Simulation summary

[GFN1-xTB (tight binding)] Al4PAs2Sb (space group Pmm2): lowest optical phonon frequency at Γ (imaginary shown as negative) = -29.86 cm-1
[PET-OMat-S (machine-learned potential)] delta-WC, at p = 7.5 GPa: lowest optical phonon frequency at Γ (imaginary shown as negative) = 591.2 cm-1
[r2SCAN] NaPb3 (space group Pm-3m): lowest optical phonon frequency at Γ (imaginary shown as negative) = 36.43 cm-1
[PBEsol] ZnSiO3 (space group R-3c): lowest optical phonon frequency at Γ (imaginary shown as negative) = 83.46 cm-1, direction-averaged optical dielectric constant = 3.910, long-wavelength index of refraction (isotropic average) = 1.977, linear birefringence (e-ray index minus o-ray index) = -0.033; vs experiment: ZnSiO3 (amorphous): refractive index = 1.65 (at 589 nm)